Q: What does r2SCAN meta-GGA give for Fe4 Ge6 Y1 [I-42m]?
A: The slope of ln(magnetic moment) vs. ln(volume) is 4.73 and the bulk modulus under hydrostatic loading is 111 GPa.

Q: What does r2SCAN meta-GGA give for Y2Ga5 [C2/m]?
A: The mean imaginary part of the interband dielectric function from 800 to 2500 nm is 23.

Q: What does r2SCAN meta-GGA give for La1 Ni1 Sn2 Zn1 [P4/nmm]?
A: The atomic volume is 21.6 Å³ per atom.

Q: What does HSE03+SOC give for Rh2 Sr1 Zn1 [R-3m]?
A: The DOS near E_F (about ±0.2 eV) is 0.454 states/eV per atom and the mean magnitude of the group velocity on the Fermi surface is 3.947 10⁵ m/s.

Task: estimate the r²SCAN+U result for CsMnCl3·2H2O [Pcca].
Answer: r.m.s. amplitude of vibration of oxygen parallel to the a axis at 298 K 0.154 angstrom, b-axis RMS displacement of O at 298 K 0.187 angstrom, root-mean-square displacement of oxygen along the c axis at 298 K 0.167 angstrom, r.m.s. amplitude of vibration of hydrogen parallel to the a axis at 298 K 0.189 angstrom, b-axis RMS displacement of H at 298 K 0.241 angstrom and root-mean-square displacement of hydrogen along the c axis at 298 K 0.208 angstrom

Task: estimate the r²SCAN+rVV10 with HSE06 band edges result for tetragonal ZnSnAs2(100) with an orthorhombic V3B4(001) overlayer (remark: this method failed a lab check: a barrier's change between two metals on one substrate).
Answer: barrier height Φ_Bn 0.239 eV and barrier height Φ_Bp 0.404 eV

Q: What does r²SCAN with spin–orbit coupling give for holes in Ir1 S1 Sn1 [P21/c] (remark: The undoped crystal's own electrons and holes change the coefficient by 10 μV/K or more up to 10¹⁹ per cm³ at 600 K and up to 10¹⁹ at 900 K, and the second set's often at heavier doping and lower temperature too. Those values hang on the gap, and on giving electrons and holes the same relaxation time. r2SCAN usually makes a gap too narrow. HSE06 gives these bands a gap of 0.70 eV)?
A: The absolute Seebeck coefficient S(T = 900 K) at doping level N = 1e+18 cm⁻³ is 67 μV K⁻¹, the absolute Seebeck coefficient S(T = 900 K) at doping level N = 1e+19 cm⁻³ is 137 μV K⁻¹, the absolute Seebeck coefficient S(T = 900 K) at doping level N = 1e+20 cm⁻³ is 182 μV K⁻¹ and the absolute Seebeck coefficient S(T = 900 K) at doping level N = 1e+21 cm⁻³ is 79 μV K⁻¹.

Task: estimate the r²SCAN+U+rVV10 result for rubidium manganese bromide [P63/mmc] (remark: elastically unstable).
Answer: elastic stiffness C11 37.7 GPa, elastic stiffness C12 13.2 GPa, elastic stiffness C13 7.5 GPa, elastic stiffness C33 43.4 GPa and elastic stiffness C44 -1.8 GPa

Task: estimate the SG4 result for NiCu3Al [I4mm] (at 7.5 GPa).
Answer: atomic volume 11.2 Å³ per atom

Q: What does vdW-DF give for LaCu3P2 [P-3m1] (remark: doubtful: it includes the strain energy of another functional's geometry)?
A: The E_form is -0.52 eV per atom.

Task: estimate the r²SCAN+rVV10 result for Br3 I4 Nb3 S1 [P3m1].
Answer: electron DOS effective mass 5.2 mₑ, effective density of states at the conduction band edge at 300 K 2.9e+20 cm^-3, energy separation between the two lowest conduction bands 0.74 eV, hole effective mass m_p* 6.7 mₑ, valence band DOS mass 15 mₑ and valence band effective density of states N_v at 300 K 1.5e+21 cm^-3

Task: estimate the r²SCAN+rVV10 result for BaAu2SnSeS3 [P1] (at 300 K).
Answer: a-axis κ_ph within one 100 nm crystallite 0.71 W/(m K), b-axis lattice thermal conductivity of a single 100 nm grain 0.70 W/(m K) and grain-interior phonon thermal conductivity parallel to c at 100 nm grain size 0.68 W/(m K)

Q: What does r²SCAN with spin–orbit coupling give for holes in CaIn2P2 [P63/mmc] (remark: The undoped crystal's own electrons and holes change the coefficient by 10 μV/K or more up to 10¹⁸ per cm³ at 900 K, and the second set's often at heavier doping and lower temperature too. Those values hang on the gap, and on giving electrons and holes the same relaxation time. r2SCAN usually makes a gap too narrow)?
A: The absolute Seebeck coefficient S(T = 300 K) at doping level N = 1e+18 cm⁻³ is 358 μV K⁻¹, the absolute Seebeck coefficient S(T = 300 K) at doping level N = 1e+19 cm⁻³ is 172 μV K⁻¹ and the absolute Seebeck coefficient S(T = 300 K) at doping level N = 1e+20 cm⁻³ is 48 μV K⁻¹.

Task: estimate the r²SCAN with spin–orbit coupling result for n-type carriers in tristrontium tungstate [P21/c].
Answer: absolute Seebeck coefficient S(T = 300 K) at doping level N = 1e+18 cm⁻³ -533 μV K⁻¹, absolute Seebeck coefficient S(T = 300 K) at doping level N = 1e+19 cm⁻³ -338 μV K⁻¹, absolute Seebeck coefficient S(T = 300 K) at doping level N = 1e+20 cm⁻³ -171 μV K⁻¹ and absolute Seebeck coefficient S(T = 300 K) at doping level N = 1e+21 cm⁻³ -77 μV K⁻¹

Q: What does DFT (PBEsol) give for Al2 Cu2 Ru1 [Cm]?
A: The E_form is -0.28 eV per atom.

Task: estimate the r2SCAN meta-GGA result for Ba1 Ir1 Ni2 [R-3m].
Answer: unscreened plasma frequency 3.08 eV, Fermi velocity v_F (rms) 2.21 ×10⁵ m/s, product of electrical resistivity ρ and carrier mean free path λ 19.1 ×10⁻¹⁶ Ω m², lowest plasma frequency ω_p 1.33 eV, highest plasma frequency ω_p in any direction 3.66 eV and resistivity–mean free path product along the best axis 13.5 ×10⁻¹⁶ Ω m²